Task: estimate the DFT-HSE06 result for tetragonal Y2Ti2O4Se3 [I4/mmm].
Answer: volume of the conventional unit cell 377.5 Å³, number of formula units Z 2 and volume per atom 17.16 Å³

Q: What does DFT-r2SCAN give for monoclinic Cs2Ag2SnS4 [P2/c]?
A: The unit cell volume is 556.4 Å³ and the number of formula units Z is 2.